Computed values

* barium telluride (space group P6$_3$/mmc): r2SCAN+rVV10 effective mass of conduction electrons within the a–b plane 0.43 m_e, electron effective mass along [001] 0.51 m_e